- Ba2InGa3 [Cm]: DFT (r2SCAN) energy above hull 43 meV/atom, cohesive energy 3.05 eV/atom, states at Fermi level 0.16 per eV per atom, unenhanced Sommerfeld coefficient 2.22 mJ/(mol K²), density 6.01 g/cm³
- cubic EuZn13 [Fm-3c]: DFT (r2SCAN) energy above hull 1 meV/atom, cohesive energy 1.74 eV/atom, states at Fermi level 0.16 per eV per atom, unenhanced Sommerfeld coefficient 5.3 mJ/(mol K²), density 7.62 g/cm³
- cubic ZrCoNiZn [F-43m]: DFT (r2SCAN) energy above hull 21 meV/atom, cohesive energy 4.46 eV/atom, states at Fermi level 0.41 per eV per atom, unenhanced Sommerfeld coefficient 3.84 mJ/(mol K²), density 8.18 g/cm³
- cubic Gd3In [Pm-3m]: DFT (r2SCAN) energy above hull 0.0 meV/atom, cohesive energy 4.00 eV/atom, states at Fermi level 0.73 per eV per atom, unenhanced Sommerfeld coefficient 6.92 mJ/(mol K²), density 8.35 g/cm³